Calculated properties

[PBEsol + SOC] Ir2P (Fm-3m): ħΩ_p = 7.2 eV, rms Fermi velocity √⟨v_F²⟩ = 0.86 ×10⁶ m/s, logarithmic moment ωln of the Eliashberg function = 16 meV, α²F(ω)/ω-weighted RMS phonon energy = 24 meV, product λ⟨ω²⟩ of electron-phonon coupling strength and mean-square phonon energy = 170 meV², phonon energy ħω where cumulative λ(ω) reaches λ/2 = 17 meV
[r2SCAN with HSE06 band edges] Ba3Hf2O7 (I4/mmm), barium monovacancy (VBa), 4e site (0, 0, 0.19): E(-2/-1) - E_VBM = 1.05 eV, E_CBM - E(-2/-1) = 4.14 eV
[r2SCAN] B3CoFe3 (I-4m2): net spin moment = 0.97 μB per atom
[mTASK] Br4HgLi2 (I-42m): computed VBM–CBM gap = 3.88 eV
[r2SCAN] Ca2GaNi2 (Immm): R(450 nm) = 46 %, R(550 nm) = 57 %, R(633 nm) = 56 %, R(650 nm) = 56 %
[r2SCAN] Ta2Si (I4/mcm), at 300 K: median heat-carrier MFP = 120 nm, median phonon group velocity (heat-carrying modes) = 2.0 km s⁻¹, median relaxation time of heat-carrying phonons = 70 ps
[r2SCAN] Al7Cu2Mg3 (R-3m): mean Bader atomic volume of magnesium = 7.0 Å³, mean Bader atomic volume of copper = 26.1 Å³, mean Bader atomic volume of aluminum = 18.9 Å³
[r2SCAN] B2Ca3O6 (P-1): elastic constant C11 = 188 GPa, elastic constant C12 = 60.5 GPa, elastic constant C13 = 63.1 GPa, elastic constant C22 = 119 GPa, elastic constant C23 = 70.7 GPa, elastic constant C33 = 150 GPa
[HSE06] PbSnTe2 (P-3m1), 1/1 superlattice: DOS near EF (about ±0.4 eV) = 0.089 states/eV per atom
[r2SCAN] Ca2MnSe3 (Pnma): CBM effective mass = 0.80 m_e
[r2SCAN+rVV10] Au(111) on ReB2(11−20) (rhenium diboride structure): interface separation energy = 3.16 J/m^2, work of adhesion (limited to the metal's work of cohesion) = 2.45 J/m^2, contact angle (CA) = 0 degrees, metal–substrate distance = 2.00 angstrom
[r2SCAN+U] Sr3Ga8Ti3O20 (P-1): Bader partial charge averaged over Sr sites = 1.69 e, Bader partial charge averaged over Ga sites = 1.93 e, Bader partial charge averaged over Ti sites = 2.18 e, Bader partial charge averaged over O sites = -1.35 e
[r2SCAN+D3(BJ)] HfSSe (P3m1), -0.8% biaxial strain in the (0001) plane (remark: without LO-TO splitting): ω_max(Γ) = 328 cm⁻¹
[strained cells' levels (r2SCAN, without spin-orbit coupling)] As3Ge2Mg2P (C2): DP constant for holes = 1.7 eV
[r2SCAN] hexagonal La2O3 (P-3m1), +5.4% shear strain between [1-100] and [0001]: lowest Γ-point phonon frequency excluding acoustic modes (imaginary reported as negative) = 101.3 cm⁻¹, κl,avg (300 K) = 3.451 W/(m·K), 300 K lattice thermal conductivity (LTC) transverse to the c axis = 3.489 W/(m·K), lattice thermal conductivity κL along c at 300 K = 3.375 W/(m·K), average κL at 300 K (isotopically pure) = 3.452 W/(m·K)
[r2SCAN] IrLaO6Sr (P-31c): La quadrupolar coupling constant CQ (absolute value) = 60.6 MHz, frequency of the uppermost La NQR line = 13.0 MHz, Vzz at the O nucleus = 5.92 ×10²¹ V/m², O quadrupolar asymmetry parameter ηQ = 0.46, O quadrupolar coupling constant CQ (absolute value) = 3.67 MHz, frequency of the uppermost O NQR line = 1.06 MHz